We ran r2SCAN+U+rVV10 on monoclinic Tl<sub>2</sub>MnBr<sub>4</sub> (thallium manganese bromide) (P2<sub>1</sub>/m) and found that its formation energy is -1.1 eV/atom.
When AuCrSe2 (R3m) is calculated with HSE06, the formation energy is -0.5 eV/atom.
When orthorhombic Ge<sub>4</sub>Te<sub>9</sub> (Pca2<sub>1</sub>) is calculated with r2SCAN+rVV10, the formation energy is 0.0 eV/atom.
We ran r2SCAN on monoclinic Au<sub>8</sub>Zn<sub>2</sub>Sn intermetallic (C2/m) and found that its formation energy is -0.1 eV/atom.
We ran r2SCAN on monoclinic Eu<sub>2</sub>CN<sub>2</sub>Br<sub>2</sub> (C2/m) and found that its formation energy is -1.6 eV/atom.
We ran r2SCAN on trigonal ZrLaSbO<sub>6</sub> (P-31c) and found that its formation energy is -2.9 eV/atom.
We ran HSE06 on monoclinic PbTa<sub>2</sub>O<sub>6</sub> (lead tantalum oxide) (C2/c) and found that its formation energy is -2.6 eV/atom.
We ran MS-B86bl on rhombohedral Zr<sub>2</sub>Co<sub>3</sub>Al intermetallic (R-3m) and found that its formation energy is -0.4 eV/atom.
We ran r2SCAN on triclinic ScMoN<sub>2</sub> (scandium molybdenum nitride) (P-1) and found that its formation energy is -1.4 eV/atom.
We ran r2SCAN+rVV10 on trigonal NaHgScBr<sub>6</sub> (sodium mercury scandium bromide) (P-31c) and found that its formation energy is -1.4 eV/atom.
When alpha-Mn-type Re<sub>24</sub>Zr<sub>5</sub> is calculated with r2SCAN, the formation energy is -0.3 eV/atom.
We ran PET-MAD-S 1.6 (machine-learned potential) on trigonal Ga<sub>3</sub>InN<sub>3</sub>Sb (P3m1) and found that its formation energy is -0.2 eV/atom.
When tetragonal TiAgZn<sub>2</sub> intermetallic (P4/mmm) is calculated with r2SCAN, the formation energy is -0.2 eV/atom.
We ran rev-vdW-DF2 on orthorhombic Re<sub>2</sub>O<sub>7</sub> (rhenium oxide) (P2<sub>1</sub>2<sub>1</sub>2<sub>1</sub>) and found that its formation energy is -1.6 eV/atom. When it is measured, the formation enthalpy is -1240.1 kJ/mol (298 K).
When Y5Ru4Zn (P4/mmm) is calculated with r2SCAN, the formation energy is -0.3 eV/atom.
We ran r2SCAN on orthorhombic Sr<sub>3</sub>Cu<sub>3</sub>Zn<sub>8</sub> intermetallic (Immm) and found that its formation energy is -0.2 eV/atom.
We ran WC on cubic FeAg<sub>3</sub> intermetallic (Pm-3m) (remark: not the ground state) and found that its formation energy is 0.4 eV/atom.
We ran r2SCAN on orthorhombic DyMnGe (dysprosium manganese germanide) (Pnma) and found that its formation energy is -0.7 eV/atom.
When tetragonal ZrPdAg intermetallic (I4mm) is calculated with WC, the formation energy is -0.5 eV/atom.
When AcPt2B (P6222) is calculated with r2SCAN, the formation energy is -0.9 eV/atom.
When NaCl-type AgI is calculated with HSE06+D3, the formation energy is -0.3 eV/atom. As measured, AgI (hexagonal, P63mc) has a formation enthalpy of -14.9 kcal/mol.
When NaAlSTe (I212121) is calculated with vdW-DF3-opt2 (remark: doubtful: it includes the strain energy of another functional's geometry), the formation energy is -1.0 eV/atom.
We ran r2SCAN+rVV10 on rhombohedral La<sub>2</sub>SbTe (R-3m) and found that its formation energy is -1.7 eV/atom.
We ran SevenNet-l3i5 (machine-learned potential) on orthorhombic Al<sub>2</sub>GaZnIr<sub>2</sub>Ti<sub>3</sub> (Amm2) and found that its formation energy is -0.7 eV/atom.